Calculated properties

Formula	Space group	Case	Theory	Remark	Surface ionisation energy [eV]
orthorhombic Al$_2$VO$_4$(001) surface	Imma	-	r2SCAN meta-GGA	-	5.73
hexagonal SnZnSeTe	P6$_3$mc	isolated sheet, 2 layers	r2SCAN meta-GGA	doubtful	6.18
trigonal SrRu$_2$O$_6$(0001) surface	P$\bar{3}$1m	outermost layer half a layer of Sr, subsurface 3 O, from the bulk band edges	HSE06 hybrid DFT	-	4.65
La3MoN5	I4/mcm	(112) surface, ending in half a plane of La4N2 over 2 N, from the bulk band edges	HSE06 hybrid DFT	-	2.49
MgCuP	Pnma	(210) surface, ending in P over Mg, from the bulk band edges	HSE06 hybrid DFT	-	4.26
orthorhombic Ba$_3$SiI$_2$(010) surface	Fddd	-	r2SCAN+rVV10	-	2.60
Ca2CrNbO6	P21/c	(001) surface, ending in 2 O over CrNb, from the bulk band edges	HSE06 hybrid DFT	-	6.27
tetragonal K$_2$SrRu$_2$O$_7$(001) surface	I4/mmm	-	r2SCAN meta-GGA	-	3.36
rhombohedral K$_2$Sn$_2$O$_3$(0001) surface	-	outermost layer half a layer of K, subsurface Sn, from the bulk band edges	HSE06 hybrid DFT	-	2.75
Bi4As2S3	P-3m1	(0001) surface, ending in S over Bi, from the bulk band edges	HSE06 hybrid DFT	-	6.14
Bi2(SO4)3	C2/c	(100) surface, ending in O over O, from the bulk band edges	HSE06 hybrid DFT	-	9.04
monoclinic Ag$_2$SiTe$_3$(001) surface	P2$_1$/c	outermost layer Ag, subsurface Te, from the bulk band edges	r2SCAN+rVV10	-	4.89